DFT results

With r2SCAN+rVV10, we obtain for BaPtSn₃ in Cmmm, No. 65 a unit cell volume (Z = 4) of 555.0 Å³.

With r2SCAN+D4, we obtain for arsenious oxide in P321, No. 150 a unit cell volume of 89.30 Å³, a number of atoms in the cell of 5 and a volume per atom of 17.86 Å³.

Calculations on Co₂BeSi in Fm-3m, No. 225 with r²SCAN yield a unit cell volume (16 atoms) of 150.2 Å³ and a volume per atom of 9.390 Å³.

With GGA-PBEsol, we obtain for 2H-ScCuO₂ in P6₃/mmc, No. 194 a cell volume (8 atoms) of 100.9 Å³ and a volume per atom of 12.61 Å³.

With r²SCAN, we obtain for Ba4W2SO7 in C2/m a volume of the conventional unit cell (Z = 2) of 471.4 Å³.

With WC, we obtain for WNb₂Al in P4/mmm, No. 123 a unit cell volume (4 atoms) of 66.49 Å³.

With r²SCAN, we obtain for Ti₂Ag in I4/mmm, No. 139 a unit cell volume of 102.5 Å³ and a number of formula units Z of 2.

With r2SCAN+U+rVV10, we obtain for RbTl₂WCl₈ in P2/m, No. 10 a unit cell volume (Z = 1) of 361.7 Å³.

With PBEsol+U, we obtain for Cu2GaAlO4 in C2/m a cell volume of 165.9 Å³ and a number of formula units Z of 2.

With PET-OMAD-S (machine-learned potential), we obtain for silicon(IV) selenide in P3₂21, No. 154 a unit cell volume of 222.3 Å³, a number of formula units Z of 3 and a volume per atom of 24.70 Å³.

Calculations on copper aluminium ditelluride in R3m, No. 160 with GGA-PBEsol yield a volume of the conventional unit cell (hexagonal axes) of 323.1 Å³ and a number of atoms in the cell of 12.

Calculations on TaNbO₅ in Pmm2, No. 25 with SevenNet-0 (machine-learned potential) yield a unit cell volume (Z = 2) of 201.8 Å³ and a volume per atom of 14.41 Å³.

Calculations on Fe6Ga in R-3m with MACE-MPA-0 (machine-learned potential) yield a cell volume V (hexagonal axes, 21 atoms) of 254.5 Å³.

Calculations on CoCuSn₂ in P-3m1, No. 164 with MS2 yield a cell volume of 68.39 Å³, a number of formula units Z of 1 and a volume per atom of 17.10 Å³.

Calculations on NbCo₅ in Cmmm, No. 65 with HSE12s (remark: doubtful: the cell isn't fully relaxed) yield a cell volume of 165.8 Å³ and a number of atoms in the cell of 12.

Calculations on Heusler TiCo₂Al with MACE-MPA-0 (machine-learned potential) yield a volume of the unit cell (16 atoms) of 198.1 Å³.

With r²SCAN, we obtain for BaMgSn3 in Pnma a volume of the conventional unit cell (20 atoms) of 627.6 Å³.

Calculations on LaIr3B2 in P6/mmm with GGA-PBE yield a unit cell volume (6 atoms) of 84.39 Å³.

With PET-OMAD-S+D3(BJ) (machine-learned potential), we obtain for HgCd₃STe₃ in R3m, No. 160 a cell volume (hexagonal axes) of 735.7 Å³ and a number of formula units Z of 3.

Calculations on Ca₃SiO₄Br₂ in P-1, No. 2 with MACE-MPA-0 (machine-learned potential) yield a unit-cell volume (Z = 2) of 371.0 Å³.

With DFT-LDA, we obtain for VNO in P2₁/c, No. 14 a volume of the unit cell (12 atoms) of 102.8 Å³.

With r2SCAN+rVV10, we obtain for Cs₂Ba(TeO₃)₂ in R-3m, No. 166 a unit-cell volume (hexagonal axes, Z = 3) of 755.4 Å³.

With HISS, we obtain for HfZr5Rh4Cu2 in I4mm a unit cell volume of 416.7 Å³ and a number of atoms in the cell of 24.

With PET-OMat-S (machine-learned potential), we obtain for CuPt-ordered InGaSb₂ a volume of the unit cell (hexagonal axes) of 399.8 Å³ and a number of formula units Z of 3.